* Heusler ScNi<sub>2</sub>Sn [Fm-3m, #225]: r2SCAN volume of the conventional unit cell 239.5 Å³, number of formula units Z 4
* Zn<sub>2</sub>Cr<sub>2</sub>SiO<sub>7</sub> [P-42<sub>1</sub>m, #113]: PBE+U cell volume (Z = 2) 322.8 Å³, volume per atom 13.45 Å³
* Ni2AlSi [Fm-3m]: r2SCAN unit cell volume (Z = 4) 178.4 Å³
* DyPdIn [P-62m, #189]: r2SCAN cell volume 194.3 Å³, number of atoms in the cell 9, volume per atom 21.59 Å³
* C<sub>2</sub>H<sub>7</sub>N<sub>3</sub>O<sub>2</sub> [P-1, #2]: SevenNet-l3i5+D3(BJ) (machine-learned potential) unit-cell volume (28 atoms) 220.6 Å³
* hcp Co: r²SCANh unit cell volume (2 atoms) 21.24 Å³
* Pd<sub>2</sub>Ag<sub>5</sub> [C2/m, #12]: EAM (force field) unit cell volume 227.3 Å³, number of formula units Z 2
* Bi<sub>2</sub>SbTe<sub>5</sub> [C2/m, #12]: r²SCAN+rVV10 cell volume V 2196 Å³, number of formula units Z 8
* C [Fd-3m]: PBE volume of the conventional unit cell (8 atoms) 45.63 Å³
* Sn3N4 [R-3m]: HSE06 conventional cell volume (hexagonal axes) 277.4 Å³, number of formula units Z 3
* Nd3Pt2Al7 [R-3m]: r2SCAN conventional cell volume (hexagonal axes, Z = 3) 711.7 Å³
* CaV<sub>2</sub>O<sub>6</sub> [C2/m, #12]: PBE unit-cell volume (18 atoms) 281.4 Å³
* D022 TiAl<sub>3</sub> [I4/mmm, #139]: PET-OMat-S (machine-learned potential) conventional cell volume (8 atoms) 126.7 Å³, volume per atom 15.84 Å³
* Pd<sub>3</sub>Cu<sub>2</sub>In<sub>2</sub> [C2/m, #12]: r2SCAN unit cell volume 216.3 Å³, number of formula units Z 2, volume per atom 15.45 Å³
* NaPF<sub>6</sub> [Fm-3m, #225]: r2SCAN (remark: doubtful) unit cell volume 458.7 Å³, number of atoms in the cell 32
* BaPbTi<sub>2</sub>O<sub>6</sub> [Imm2, #44]: LDA volume of the conventional unit cell (20 atoms) 244.3 Å³
* MgGeSi<sub>2</sub>N<sub>4</sub> [I-4, #82]: SevenNet-0 (machine-learned potential) (remark: doubtful: it relaxed to a cell whose proportions differ from the given one's by over 8%) volume of the conventional unit cell (Z = 2) 183.3 Å³
* SrAuSeF [P4/nmm, #129]: HSE06 unit cell volume 160.7 Å³, number of atoms in the cell 8, volume per atom 20.09 Å³
* Ni<sub>2</sub>IrPt<sub>2</sub> [I4mm, #107]: r2SCAN volume of the unit cell 133.3 Å³, number of formula units Z 2
* rocksalt ZrN [Fm-3m, #225]: LAK cell volume V 99.19 Å³, number of formula units Z 4
* Bi3SbTe6 [R-3m]: r²SCAN+D4 unit-cell volume (hexagonal axes, 60 atoms) 2092 Å³
* Cs<sub>2</sub>CdZnF<sub>6</sub> [Fm-3m, #225]: PBEsol cell volume V 646.3 Å³, number of atoms in the cell 40
* Ta<sub>4</sub>AlPb [I422, #97]: r²SCAN+SOC conventional cell volume (Z = 2) 223.6 Å³, volume per atom 18.64 Å³
* CeAg2Ge2 [I4/mmm, no. 139]: PET-OMat-S (machine-learned potential) cell volume (10 atoms) 207.8 Å³
* Sc<sub>2</sub>TeSe<sub>2</sub> [C2/m, #12]: r2SCAN cell volume (20 atoms) 526.8 Å³
* InAlAsSb [Pmc2<sub>1</sub>, #26]: r2SCAN unit cell volume 229.3 Å³, number of formula units Z 2
* Zn<sub>6</sub>S<sub>3</sub>Se<sub>2</sub>Te [P3m1, #156]: HSE06 unit-cell volume (12 atoms) 269.6 Å³
* ZnTa<sub>2</sub>O<sub>6</sub> [Imm2, #44]: LDA cell volume V 211.4 Å³, number of atoms in the cell 18
* FeCoB [P4/mbm]: r2SCAN cell volume (12 atoms) 106.3 Å³
* BaSc<sub>2</sub>Sn<sub>3</sub> [P-1, #2]: r2SCAN cell volume (Z = 8) 1425 Å³
* HfTi<sub>2</sub>MoSi<sub>8</sub> [Pm, #6]: PET-OMAD-S (machine-learned potential) unit cell volume (Z = 1) 172.1 Å³
* Ta5HfN6 [P-62m]: r2SCAN cell volume V (Z = 1) 138.6 Å³, volume per atom 11.55 Å³